Simulation summary

crystal & space group & system & experiment & method & remark & result \\
\hline
RbEuBeF₆ & P2₁/m, No. 11 & - & - & HSE06 & - & calculated band-gap energy 5.40 eV \\
RbMgCuTe₂ & I-4m2, No. 119 & +3% strain along the [110] axis, no transverse cell relaxation & - & r2SCAN & doubtful & direction-averaged hole mass m_h (harmonic mean) 0.729 m_e \\
La₃Pt₈Sb & R3m, No. 160 & - & - & r2SCAN & - & nearest-neighbour Pt–Pt distance 2.70 Å; first-neighbor distance r(Pt–Sb) 2.70 Å; first-neighbor distance r(La–Pt) 3.03 Å \\
Li2VWO6 & P1 & - & - & r2SCAN+U shifted to the HSE06 gap & - & RI (long-wavelength limit) 2.23; high-frequency dielectric constant 4.97; RI at 589 nm 2.32; static electronic birefringence 0.089; birefringence (λ = 589 nm) 0.118; constringence 15 \\
Sr3PBr3 & Pm-3m & - & - & PET-MAD-S 1.6 (machine-learned potential) & - & lowest zone-center optical phonon frequency (negative if imaginary) 24.59 cm-1 \\
FePt₂Sn₄ & R-3m, No. 166 & - & - & r2SCAN & - & electronic density of states N(E_F) with SO coupling 0.41 per eV per atom \\
CePdI₆ & P-31m, No. 162 & - & - & r2SCAN+rVV10 & - & V_zz(I) 38.3 ×10²¹ V/m²; I-site field-gradient asymmetry parameter 0.51; magnitude of e²qQ/h at the I site 637 MHz; max. NQR freq. (I) 183 MHz \\
Zr₄ReZn₃ & P4/mmm, No. 123 & - & - & r2SCAN & - & number of 4d electrons per zirconium atom in filled states 3.4; barycentre of the filled part of the Zr 4d band referenced to the Fermi energy -1.86 eV; number of 5d electrons per rhenium atom in filled states 6.1; barycentre of the filled part of the Re 5d band referenced to the Fermi energy -2.05 eV; number of 3d electrons per zinc atom in filled states 9.9; barycentre of the filled part of the Zn 3d band referenced to the Fermi energy -7.19 eV \\
lutetium(III) phosphate (LuPO₄) & P4/nbm, No. 125 & - & LuPO4 (I41/amd): band gap 8.27 eV (approximate value) & ωB97X & - & calculated min. direct gap 11.93 eV \\
CsHS₂O₇ & P-1, No. 2 & - & - & r2SCAN & without LO-TO splitting & highest Γ-point phonon frequency 2805 cm-1 \\
VCo5 & Cmmm & - & - & r2SCAN & - & L* (CIELAB colour) 82; CIE 1976 a* coordinate 1; b* value -1; chroma (C*_ab) 1 \\
Cs₂NdSmSe₄ & P2/m, No. 10 & - & - & HSE06 & 4f levels left out & calculated band-gap energy 2.55 eV \\
LaLuB2O6 & P21/c & - & - & HSE06 & - & calculated E_g^dir 7.03 eV \\
huanzalaite (magnesium wolframate) & - & - & - & RPBE & - & elastic stiffness coefficient c33 252 GPa; elastic stiffness coefficient c44 51.7 GPa; elastic stiffness coefficient c66 20.3 GPa \\
Sm3Au3Bi4 & I-43d & (100) surface & - & r2SCAN & - & specific surface energy 0.91 J/m^2 \\
Ta₃Rh₅ & Cmmm, No. 65 & biaxial ε_∥ = -1.6%, (001) plane & - & PBEsol & without LO-TO splitting & highest Γ-point phonon frequency 227 cm-1 \\
SrCe₂Se₂F₄ & I4/mmm, No. 139 & - & - & r2SCAN & - & V_zz(F) -2.24 ×10²¹ V/m²; F-site field-gradient asymmetry parameter 0.68 \\
Co3AuAl4 & P4/mmm & - & - & r2SCAN & - & intraband plasma frequency 5.60 eV; v_F,rms 8.13 ×10⁵ m/s; ρ_0 × λ 13.4 ×10⁻¹⁶ Ω m²; ω_p,min 5.39 eV; highest plasma frequency ω_p in any direction 5.70 eV; ρ_0λ along the best axis 12.9 ×10⁻¹⁶ Ω m² \\
BiCuO₃ & P2₁/c, No. 14 & - & - & r2SCAN+SOC & - & spin-orbit-induced spin splitting in the valence band 0.00 meV; spin-splitting parameter α of the valence band 0.00 eV Å; CB spin splitting 0.00 meV; SOC-induced spin-splitting parameter α (conduction band) 0.00 eV Å \\
SrY₂Zn₃ & P4/mmm, No. 123 & - & - & r2SCAN & - & L* (CIELAB colour) 76; CIE 1976 a* coordinate 1; b* value -1; chroma (C*_ab) 2 \\
CaAg₂P & Cm, No. 8 & - & - & PET-OMat-S (machine-learned potential) & - & formation energy from the elements -0.37 eV atom⁻¹ \\
Ba₄IrO₆ & R-3c, No. 167 & - & - & r2SCAN shifted to the HSE06 gap & - & ordinary refractive index at 589 nm 1.92; c-axis refractive index at 589 nm 2.06 \\
NaMnIn₂Cl₅ & Cmc2₁, No. 36 & - & - & r2SCAN+U+rVV10 & - & calculated band-gap energy 2.69 eV \\
Co₃IrAl₄ & Im-3m, No. 229 & - & - & PBEsol & - & length of lattice vector a 5.755 Å; D_calc 8.310 g cm⁻³; average distance from each atom to its closest neighbor 2.492 Å; mean bond length at the Ir site for 8-fold coordination 2.492 Å \\